First-principles data

## Cr2Rh9Pt (P-1)
DFT-r2SCAN results
convex hull distance ΔE_hull: 29 meV/atom
cohesive energy Ec: 5.24 eV atom⁻¹
D(EF): 1.02 per eV per atom
bare Sommerfeld coefficient: 28.8 mJ/(mol K²)
D_calc: 12.32 g/cm³
formation energy per atom including spin-orbit coupling: -0.102 eV atom⁻¹

## Ti4GaC3 (P63/mmc)
DFT-r2SCAN results
vibrational entropy at 50 K: 6.4 J/(mol K)
vibrational entropy at 100 K: 27.2 J/(mol K)
vibrational entropy at 200 K: 82.4 J/(mol K)
vibrational entropy at 298 K: 133.6 J/(mol K)
vibrational entropy at 600 K: 251.2 J/(mol K)
vibrational entropy at 1000 K: 347.2 J/(mol K)